Calculated properties

Ga1 In1 S1 Se1 (No. 164), temperature: 300 K
functional: r²SCAN+rVV10
median speed (heat carriers along the worst direction): 1.1 km/s
median lifetime (heat carriers along the worst direction): 84 ps

LiBeAs (P4/nmm), at 300 K
functional: r2SCAN meta-GGA
median speed (heat carriers along the worst direction): 2.6 km/s
median lifetime (heat carriers along the worst direction): 20 ps

Ca2GaGeN (P21/m), at 600 K
functional: r2SCAN meta-GGA
median speed (heat carriers along the worst direction): 2.0 km/s
median lifetime (heat carriers along the worst direction): 9.3 ps

Mg1 Mn3 O7 (No. 148), temperature: 300 K
functional: r²SCAN+U
median speed (heat carriers along the worst direction): 3.7 km/s
median lifetime (heat carriers along the worst direction): 62 ps

CaGeS2 (Pmc21), at 300 K
functional: r2SCAN meta-GGA
median speed (heat carriers along the best direction): 2.2 km/s
median lifetime (heat carriers along the best direction): 3.5 ps

Bi1 La1 O2 Se1 (No. 11), temperature: 300 K
functional: r2SCAN meta-GGA
median speed (heat carriers along the worst direction): 1.5 km/s
median lifetime (heat carriers along the worst direction): 11 ps

F1 Ga1 O1 (No. 92), temperature: 300 K
functional: r2SCAN meta-GGA
median speed (heat carriers along the worst direction): 1.9 km/s
median lifetime (heat carriers along the worst direction): 11 ps

Au2 Ba1 Ge1 S2 Se2 (No. 5), temperature: 300 K
functional: r²SCAN+rVV10
median speed (heat carriers along the best direction): 1.1 km/s
median lifetime (heat carriers along the best direction): 9.6 ps

ordered WSe₁.₅S₀.₅ (No. 187), temperature: 600 K
functional: r²SCAN+rVV10
median speed (heat carriers along the worst direction): 1.3 km/s
median lifetime (heat carriers along the worst direction): 74 ps

CaFe2O4-type strontium yttrate, temperature: 300 K
functional: r2SCAN meta-GGA
median speed (heat carriers along the worst direction): 2.4 km/s
median lifetime (heat carriers along the worst direction): 11 ps

Ag3 Bi1 Cd2 O6 (No. 12), temperature: 300 K
functional: r2SCAN meta-GGA
median speed (heat carriers along the best direction): 3.2 km/s
median lifetime (heat carriers along the best direction): 47 ps

BaSiO3 (P212121), at 300 K
functional: r2SCAN meta-GGA
median speed (heat carriers along the best direction): 2.3 km/s

Mg1 Mn3 Ni1 O8 (No. 166), temperature: 600 K
functional: r²SCAN+U
median speed (heat carriers along the worst direction): 2.7 km/s
median lifetime (heat carriers along the worst direction): 7.7 ps

KLiPO₃F·H₂O (No. 14), temperature: 300 K
functional: r2SCAN meta-GGA
median speed (heat carriers): 2.3 km/s

Ca1 Fe1 O12 P3 Sn1 (No. 161), temperature: 300 K
functional: r²SCAN+U
median speed (heat carriers): 3.0 km/s

NaSnP (P63mc), at 600 K
functional: r²SCAN+rVV10
median speed (heat carriers along the best direction): 1.6 km/s
median lifetime (heat carriers along the best direction): 5.3 ps